When CsMnF4 in R-3 is calculated with r2SCAN+U+rVV10, the density is 4.11 g/cm3. We ran PET-OMat-S (machine-learned potential) on CoCuAl2 in Fm-3m (remark: without LO-TO splitting) and found that its maximum zone-center phonon frequency (no LO-TO splitting) is 312 cm-1. We ran r2SCAN+rVV10 on SrZnGe in P63/mmc and found that its net magnetic moment μ is 0.0 Bohr magnetons per atom. As measured, GeO2 (rutile, P42/mnm) at ambient pressure has a band gap of 4.68 eV. We ran HSE06@PBE on rutile GeO2 in P42/mnm (at 8 GPa) and found that its calculated band gap is 3.9 eV.